Computed values

According to r2SCAN+rVV10, TiSi2(001) [Fddd] on top of cubic AgBr(111) has a shortest interatomic distance across the interface of 2.44 Å and an interface dipole of -2.41 eV.

According to r2SCAN+rVV10, cubic LaSb(100) on top of orthorhombic ScAlN2(010) [wurtzite (10-10)] has a shortest interatomic distance across the interface of 2.30 Å and an interface dipole of 1.54 eV.

At the r2SCAN+rVV10 level, pyrite-type PdSb2(100) on top of rutile-type CoF2(110) shows a shortest interatomic distance across the interface of 2.56 Å and an interface dipole of -1.35 eV.

According to r2SCAN+rVV10, hexagonal Sc5Si3(10-10) on top of tetragonal CuAlS2(101) has a shortest interatomic distance across the interface of 2.24 Å and an interface dipole of -1.25 eV.

According to r2SCAN+rVV10, A15 W(111) on top of trigonal Pr2O2Se(0001) has a shortest interatomic distance across the interface of 1.99 Å and an interface dipole of 1.64 eV.

At the r2SCAN+rVV10 level, monoclinic Nb2Se(001) on top of trigonal La2O3(0001) shows a shortest interatomic distance across the interface of 2.00 Å and an interface dipole of 0.74 eV.

At the r2SCAN+rVV10 level, P63/mmc Ti2AlN(0001) on P-3m1 Rb2PtC2(11-20) shows a shortest interatomic distance across the interface of 2.25 Å and an interface dipole of 2.92 eV.

At the r2SCAN+rVV10 level, tetragonal NbP(001) on top of orthorhombic AlInN2(010) [wurtzite (10-10)] shows a shortest interatomic distance across the interface of 2.09 Å.

At the r2SCAN+rVV10 level, cubic LaNi2(110) on top of 1:2 ordered perovskite Ba3MgNb2O9(11-20) shows a shortest interatomic distance across the interface of 1.89 Å and an interface dipole of -0.0892 eV.

According to r2SCAN+rVV10, tetragonal Ti4O5(101) on top of monoclinic As2Te3(100) has a shortest interatomic distance across the interface of 2.46 Å and an interface dipole of -1.22 eV.

At the r2SCAN+rVV10 level, face-centered cubic Au(100) on top of monoclinic Li3TaO4(010) shows a shortest interatomic distance across the interface of 2.59 Å and an interface dipole of 1.28 eV.

At the r2SCAN+rVV10 level, rhombohedral PdCoO2(01-15) on top of rhombohedral Bi2Se3(0001) shows a shortest interatomic distance across the interface of 2.35 Å and an interface dipole of -0.90 eV.

At the r2SCAN+rVV10 level, orthorhombic HfTe5(010) on top of M'-type GdTaO4(010) shows a shortest interatomic distance across the interface of 3.20 Å and an interface dipole of -0.40 eV.

According to r2SCAN+rVV10, t-ZrO2(001) on top of cubic ZnGa2O4(100) has a shortest interatomic distance across the interface of 1.82 Å.

According to r2SCAN+rVV10, Fm-3m CoSi2(111) on P-3m1 MgO2H2(0001) has a shortest interatomic distance across the interface of 2.54 Å and an interface dipole of 0.858 eV.

At the r2SCAN+rVV10 level, cubic ZnS(100) on top of orthorhombic SrBi2Ta2O9(100) shows a shortest interatomic distance across the interface of 1.97 Å.

According to r2SCAN+rVV10, hexagonal Ti(10-10) on top of orthorhombic CaB2O4(001), lattice match 3 has a shortest interatomic distance across the interface of 1.94 Å and an interface dipole of 1.68 eV.

According to r2SCAN+rVV10, Pm-3m TiRu(111) on R-3m Bi2Te2Se(0001) has a shortest interatomic distance across the interface of 2.74 Å.

According to r2SCAN+rVV10, CuAu-type NbIr(100) on top of tetragonal ZnSnP2(110) has a shortest interatomic distance across the interface of 2.26 Å and an interface dipole of -0.272 eV.

At the r2SCAN+rVV10 level, cubic Ca(111) on top of orthorhombic Pd7Se4(010) shows a shortest interatomic distance across the interface of 2.61 Å and a contact potential difference Φ(film) − Φ(substrate) of -1.63 eV.

According to r2SCAN+rVV10, Pnma Pt2Ge3(100) on P63mc AlN(10-10) has a shortest interatomic distance across the interface of 2.09 Å.

According to r2SCAN+rVV10, Pm-3n Nb3Pt(111) on P3121 BiPO4(0001) has a shortest interatomic distance across the interface of 2.03 Å and an interface dipole of -0.47 eV.

At the r2SCAN+rVV10 level, orthorhombic CaAg(111) on top of cubic CaO(100) shows a shortest interatomic distance across the interface of 2.36 Å and an interface dipole of 1.79 eV.

At the r2SCAN+rVV10 level, face-centered cubic Pt(100) on top of cubic RbHgF3(100) shows a shortest interatomic distance across the interface of 2.12 Å and an interface dipole of 0.439 eV.